We ran r²SCAN on a neutral F vacancy in Na5Tb4Si4O16F (I-4) (F-rich) and found that its defect formation energy is 6.75 eV. When a Cu (001) coating on Y2O3 (110) is calculated with r²SCAN+rVV10, the spacing is 2.09 Å. We ran r²SCAN+rVV10 on K4PaPu3S8 (R-3m, No. 166) and found that its site moments (Pa) is 1.02 μB and its site moments (Pu) is 4.92 μB. We ran r²SCAN on Heusler Ru2TiAl (Fm-3m) and found that its mean Bader basin volume (Ru) is 20.4 Å³, its mean Bader basin volume (Ti) is 8.8 Å³ and its mean Bader basin volume (Al) is 5.8 Å³. When BaSr2Cu2 (P4/mbm, No. 127) is calculated with r²SCAN, the mean Bader basin volume (Ba) is 41.5 Å³, the mean Bader basin volume (Sr) is 25.4 Å³ and the mean Bader basin volume (Cu) is 36.5 Å³. When Li2AgSb (F-43m, No. 216) is calculated with r²SCAN, the electronic permittivity is 15.4, the ionic permittivity is 12.8, the refractive index is 3.93, the birefringence is 0.000, the reflectance below the gap is 0.353 and the electronic polarisability is 14.3 Å³ per formula unit. When TiNiAs (Pnma) is calculated with r²SCAN, the phonon energy below which half of the resistivity at 77 K lies is 15 meV. We ran r²SCAN+rVV10 on In2BiAs2 (P-6m2, No. 187) and found that its bulk modulus is 56 GPa. We ran r²SCAN+rVV10 on Rb3SnCl6 (P2_1/c, No. 14) and found that its band centre from the valence band top (filled shells, Cl 3p) is -3.21 eV. When α-B (R-3m, No. 166) is calculated with PET-OMAD-S (machine-learned potential), the mean lattice thermal conductivity at 300 K is 120.2 W/(m K), the lattice thermal conductivity across the c axis at 300 K is 105.3 W/(m K), the lattice thermal conductivity along the c axis at 300 K is 150.0 W/(m K) and the mean lattice thermal conductivity at 300 K with a single isotope of each element is 146.7 W/(m K). As measured, B (phase not stated) has a thermal conductivity of 27.7 W/(m K) (300 K). As measured, B (β-B, R-3m) has a thermal conductivity of 27 W/(m K). As measured, B (β-rhombohedral, R-3m) has a thermal conductivity of 0.276 W/(cm K), or 27.6 W/(m K) (polycrystal, 300 K, recommended value, high purity). When a (110)-oriented surface of RbCl2F (P4/mmm, No. 123) (thickness t = 16.8 Å) is calculated with HSE, the surface ionization energy is 7.25 eV. We ran r²SCAN shifted to the HSE06 gap on Ag2TaV2Se6 (C2/m) and found that its refractive index at long wavelengths is 3.83, its electronic permittivity is 14.7, its refractive index at 589 nm is 3.04, its birefringence at long wavelengths is 0.565, its birefringence at 589 nm is 0.549 and its onset of direct absorption at 1 per μm is 0.92 eV. We ran r²SCAN + SOC on holes in the valence band of In2Se2S (I4_1md, No. 109) and found that its Seebeck coefficient at 900 K (doping 1e+18 per cm³) is 725 μV/K, its Seebeck coefficient at 900 K (doping 1e+19 per cm³) is 527 μV/K, its Seebeck coefficient at 900 K (doping 1e+20 per cm³) is 331 μV/K and its Seebeck coefficient at 900 K (doping 1e+21 per cm³) is 143 μV/K. When Mg2HgZnS4 (I-42m, No. 121) is calculated with r²SCAN, the electron Frohlich coupling is 0.901, the electron polaron binding is 30 meV, the electron polaron mass is 0.26 m_e, the hole Frohlich coupling is 1.82 and the hole polaron binding is 62 meV. We ran r²SCAN on Al2Si2AsP (Cm) and found that its mean electronic relative permittivity is 9.284 and its long-wavelength refractive index (mean over directions) is 3.047. We ran r²SCAN+rVV10 on Cu2UI8 (C2/m) and found that its band centre from the valence band top (filled shells, I 5p) is -2.32 eV. We ran r²SCAN+rVV10 on amorphous Zn66Al34 oxide (remark: a learned potential made the glass) and found that its harmonic heat capacity (500 K) is 0.673 J/(g K) and its harmonic heat capacity (600 K) is 0.697 J/(g K). We ran r²SCAN with HSE06 band edges on W on the Nb site (WNb) in Li4TaNb3O12 (R3, No. 146) (Wyckoff position 3a (0, 0, 0.11)) (remark: further charges may be stable) and found that its emission width at 300 K (hole capture at charge 0) is 0.53 eV. When n-type conduction in Ca2Al2O5 (Ima2, No. 46) is calculated with r²SCAN + SOC, the highest power factor over relaxation time (300 K) is 2.8 ×10¹⁰ W/(m K² s), the highest power factor over relaxation time (600 K) is 7.7 ×10¹⁰ W/(m K² s) and the highest power factor over relaxation time (900 K) is 13 ×10¹⁰ W/(m K² s). When Cu6ZrWS8 (F-43m, No. 216) is calculated with r²SCAN, the energy above hull is 32 meV/atom, the cohesive energy is 4.44 eV/atom, the density is 4.56 g/cm³, the formation energy with spin-orbit coupling is -0.641 eV/atom and the cohesive energy with spin-orbit coupling is 4.39 eV/atom. We ran r²SCAN+rVV10 shifted to the HSE06 gap on CsHg2InBr4 (P1, No. 1) and found that its refractive index at 589 nm (at 19° from c) is 2.08, its refractive index at 589 nm (at 29° from b) is 2.13 and its refractive index at 589 nm (nearly perpendicular to the bc plane) is 2.21. When glassy HfAlOxNy (Hf:Al = 51:49, O:N = 66:34) is calculated with r²SCAN+rVV10 (remark: a learned potential made the glass), the electronic dielectric constant is 4.51 and the static dielectric constant is 17.6. When Ti3Cr2 (I4/mmm, No. 139) is calculated with SevenNet-l3i5 (machine-learned potential), the volume is 14.5 Å³ per atom. We ran PBEsol with the coupling to phonons on V3CoBe3B2 (P-62m, No. 189) and found that its Sommerfeld coefficient γ is 18.47 mJ/(mol K²).